Calculated properties

[r2SCAN+rVV10] glassy Sn23.9Ga4.9Al3.2In3.2O64.8 (remark: a learned potential made the glass): minimum thermal conductivity κ_min at 300 K from the Cahill model = 1.0 W/(m K), high-temperature k_min from the Cahill model = 1.1 W/(m K), longitudinal speed of sound = 5.48 km/s, transverse speed of sound = 2.82 km/s
[DFT (r2SCAN)] MoRh2Pt2 [C2/m, no. 12]: imaginary part of the dielectric constant due to interband transitions at 0.5 eV = 150, imaginary part of the dielectric constant due to interband transitions at 0.75 eV = 96, imaginary part of the dielectric constant due to interband transitions at 1 eV = 67, imaginary part of the dielectric constant due to interband transitions at 1.25 eV = 54, imaginary part of the dielectric constant due to interband transitions at 1.5 eV = 57, imaginary part of the dielectric constant due to interband transitions at 2 eV = 50
[r2SCAN+rVV10] a-SiMgOxNy (Si:Mg = 87:13, O:N = 57:43) (remark: a learned potential made the glass): site-averaged Mg Born charge = 2.07 e, site-averaged N Born charge = -2.17 e, site-averaged O Born charge = -1.85 e, site-averaged Si Born charge = 3.21 e
[DFT (r2SCAN)] In7Ga3 [P-1]: DOS at the Fermi level = 0.36 per eV per atom
[HSEsol] weissbergite (TlSbS2) [P-1, no. 2]: high-frequency dielectric constant = 8.97 [measured: electronic permittivity 10.732 (300 K, refractive index dispersion)]
[PBEsol on HSE06 bands + SOC] GaAlB2N4 [Amm2], -2.25% biaxial strain in the (001) plane: orientation-averaged electron mobility at 300 K = 318.6 cm²/(V s), average electron mobility μ_e parallel to the strain plane at 300 K = 203.8 cm²/(V s), out-of-plane electron mobility at 300 K under in-plane strain = 548.3 cm²/(V s), Tr(μ_h)/3 at T = 300 K = 152.2 cm²/(V s), average hole mobility in the strained plane at 300 K = 176.9 cm²/(V s), hole mobility perpendicular to the strained plane at 300 K = 102.9 cm²/(V s)
[r2SCAN+rVV10] Fd-3m MgCu2(100) on Pm-3m NdZn(100): work of separation = 2.76 J m⁻², shortest interatomic distance across the interface = 2.31 angstrom, Φ(MgCu2) − Φ(NdZn) = 0.26 eV
[DFT (r2SCAN)] Cr3Ni [Pm-3n, no. 223]: imaginary part of the dielectric constant due to interband transitions at 3 eV = 25, imaginary part of the dielectric constant due to interband transitions at 5 eV = 11
[PBEsol with the coupling to phonons] Sc2Mg2O [Fd-3m]: Sommerfeld coefficient = 7.05 mJ/(mol K²)
[DFT (r2SCAN)] BaAgAl2 [R-3m]: V_zz at the Al nucleus = 1.37 ×10²¹ V/m², η of the EFG at Al = 0.00, Al quadrupolar coupling magnitude = 4.87 MHz, highest ν_NQR(Al) = 1.46 MHz
[r2SCAN+rVV10 shifted to the HSE06 gap] C13H14ClN3O3 [P-1, no. 2]: RI (long-wavelength limit) = 1.75, high-frequency dielectric constant = 3.06, n(589 nm) = 1.80, static electronic birefringence = 0.422, Δn(589 nm) = 0.480, reciprocal dispersive power = 21
[r2SCAN + SOC] Ba(BF4)F [Amm2, no. 38]: spin-orbit-induced spin splitting in the valence band = 71 meV, conduction-band spin splitting = 0.00 meV